First-principles data

We ran r2SCAN+U on GaCrSbO<sub>6</sub> [P4<sub>2</sub>nm] and found that its electron band mass is 5.60 m₀.